Formula & Method & Remark & log10 of the maximum achievable doping in cm⁻³ \\
\hline
Ge:Ga (N_Ga = 10^20.44 cm⁻³, T$_{growth}$ = 800 °C) & VASP (PBEsol) & in holes, at the solubility limit & 20.90 \\
10^18.5 cm⁻³ Sb-doped MoTe$_{2}$ from growth at 650 °C and anion share 0 & VASP (PBEsol) & in holes, at the solubility limit & 18.57 \\
Si, doped with 10^19.8 cm⁻³ Ga, grown at 1200 °C & our DFT code (r²SCAN) & in holes, at the solubility limit & 20.51 \\